compound; symmetry; system; theory; remark; result; observed
MgV2S2O4; C2/m; -; DFT (r2SCAN); -; "average nearest-neighbor distance for oxygen atoms 1.765 Å; average nearest-neighbor distance for sulfur atoms 2.072 Å"; -
ordered BaIn0.5Ga2Al1.5; P-4m2, No. 115; -; DFT (r2SCAN); -; "Vzz at the Ba nucleus 3.42 ×10²¹ V/m²; electric field gradient asymmetry η at the barium nucleus 0.13; abs(CQ) for Ba 19.5 MHz; highest nuclear quadrupole resonance frequency of barium 9.77 MHz; Vzz at the In nucleus -8.96 ×10²¹ V/m²; electric field gradient asymmetry η at the indium nucleus 0.00"; -
CsFeI4; P21/c; -; r2SCAN+U+rVV10; -; spacing between the uppermost valence band and the next one of like spin 0.00 eV; -
Ti2RhGa3; P63/mmc, No. 194; -; DFT (r2SCAN); metallic, and in good metals electrons carry most of the heat; "ratio of bulk to shear moduli (K/G) 2.21; longitudinal sound velocity 5.43 km s⁻¹; transverse sound velocity 2.88 km s⁻¹; Debye sound velocity vD 3.22 km s⁻¹; θ_Debye 386 K; κ_min 1.0 W/m-K"; -
ZnSc2O; R-3m; on the lattice of MgSc2O; DFT (r2SCAN); -; θD from the mean sound velocity 405.2 K; -
Hf2MoAl; P4/mmm, No. 123; -; DFT (r2SCAN); -; "ε1 at 633 nm 10; imaginary relative permittivity (2nk) at 633 nm 17"; -
NbBr2Cl2; Immm; -; Boltzmann equation in r2SCAN+rVV10; -; "wave-like tunneling fraction of the lattice thermal conductivity at 300 K from the Boltzmann transport equation with r2SCAN 5.97 %; ratio of maximum to minimum directional lattice thermal conductivity at 300 K from the Boltzmann transport equation with the r2SCAN functional 8.32; 300 K lattice thermal conductivity (LTC) in the lowest-κ direction from r2SCAN Boltzmann transport calculations 0.55 W/m-K; mean relative phonon linewidth at 300 K (BTE, r2SCAN) 2.24 %; Tr(κL)/3 at 300 K from DFT (r2SCAN) and the Boltzmann transport equation 1.95 W/m-K"; -
Rb2Te2; P-62m, No. 189; -; r2SCAN and r2SCAN+rVV10; -; εs 5.8; -
ordered Ba0.5Ca0.5TiO3; Amm2, No. 38; -; DFT (r2SCAN); -; "Ba RMS displacement per axis at 0 K 0.034 Å; Ca RMS displacement per axis at 0 K 0.051 Å; Ti RMS displacement per axis at 0 K 0.038 Å; O RMS displacement per axis at 0 K 0.059 Å"; -
Ti3Ni7; C2/m; interstitial F; DFT (r2SCAN); -; "binding energy Eb of one inserted F atom 0.95 eV; ΔV_rel(F_i) 11.3 Å³; total magnetic moment of the cell with one extra F atom relative to the pristine cell 0.00 μB"; -
Nb3Au; Pm-3n; La substituting for Nb, 16.7% La; MGGAC; -; density of states N(E) averaged over approximately EF ± 0.4 eV 0.918 states/eV per atom; -
Y2Pd3PtGe4; P-4m2, No. 115; -; DFT (r2SCAN); -; "Vzz at the Y nucleus 2.01 ×10²¹ V/m²; electric field gradient asymmetry η at the yttrium nucleus 0.25"; -
Co2Sn3Te3; R-3, No. 148; (11-20) facet, terminated by Te over Sn3Te2; DFT (r2SCAN); -; workfunction 4.57 eV; -
SrAgTeF; P4/nmm, No. 129; -; DFT (r2SCAN); -; computed SOC-corrected minimum direct gap 1.65 eV; -
an amorphous solid of 30.0% CaO, 10.0% Al2O3, 60.0% SiO2 by moles; -; -; r2SCAN+rVV10; a learned potential made the glass; "clamped-ion relative permittivity 2.55; ε(0) 7.31"; -
InAlO3; Pnma; holes; r2SCAN with spin–orbit coupling; -; "maximum PF/τ at 300 K 21 ×10¹⁰ W/(m K² s); maximum PF/τ at 600 K 34 ×10¹⁰ W/(m K² s); maximum PF/τ at 900 K 37 ×10¹⁰ W/(m K² s)"; -
β-gallium sesquiselenide; Cc, No. 9; Se vacancy, Wyck. 4a, frac. coords. 0.13 0.41 0.36, most defect-favoring growth limit; r2SCAN with HSE06 band edges; -; "E_f(q = +2, EF = E_VBM) 0.63 eV; E_f(q = +1, EF = E_VBM) 1.74 eV; E_f(q = 0, EF = E_VBM) 0.93 eV; E_f(q = -1, EF = E_VBM) 2.72 eV; E_f(q = -2, EF = E_VBM) 4.57 eV"; -
GaCr2Se4; Fd-3m, No. 227; -; DFT (r2SCAN); -; "average QTAIM charge of Ga 0.99 e; average QTAIM charge of Cr 1.22 e; average QTAIM charge of Se -0.86 e"; -
Lu4AuCu2Ga; R-3m, No. 166; -; DFT-LDA; doubtful: it includes the strain energy of another functional's geometry; enthalpy of formation -0.48 eV per atom; -
Mg3Cu4; I4/mmm, No. 139; -; DFT (r2SCAN); -; "imaginary part of the interband dielectric function at 0.5 eV 70; imaginary part of the interband dielectric function at 0.75 eV 34; imaginary part of the interband dielectric function at 1 eV 16; imaginary part of the interband dielectric function at 1.25 eV 7.5; imaginary part of the interband dielectric function at 1.5 eV 5.4; imaginary part of the interband dielectric function at 2 eV 16"; -
Cd2ZnTe2Se; Cmc21, No. 36; -; HSE06 with spin–orbit coupling; -; intrinsic S at T = 900 K (DOS scattering model) -859 uV/K; -
Zn2In2S5; R3m, No. 160; -; r2SCAN+rVV10; -; "elastic constant C11 108 GPa; elastic constant C12 48.9 GPa; elastic constant C13 39.7 GPa; elastic constant C33 94.5 GPa; elastic constant C44 17.2 GPa; elastic constant C14 0.3 GPa"; -
iron tetraphosphide; C2/c, No. 15; -; hybrid DFT (HSE06); -; "computed smallest direct gap 1.61 eV; computed band gap with SOC 1.59 eV"; FeP4 (monoclinic, P21/c): band gap = 0.32 eV (300 K, thermal gap, twice the resistivity activation energy, resistivity vs temperature)
BaCr2AsO10; P-1, No. 2; -; DFT (r2SCAN); -; "occupation n_4p per As atom 1.2; DOS-weighted average of E − E_VBM over occupied As 4p states -5.07 eV; occupation n_2p per O atom 4.7; DOS-weighted average of E − E_VBM over occupied O 2p states -2.25 eV"; -